At the r2SCAN+D3(BJ) level, Hf2Te2SeS7 (P1) shows a volume of the unit cell of 288.4 Å³ and a number of formula units Z of 1.

At the GGA-PBEsol level, TaNb3P4 (Cm) shows a volume of the unit cell of 248.3 Å³, a number of formula units Z of 2 and a volume per atom of 15.52 Å³.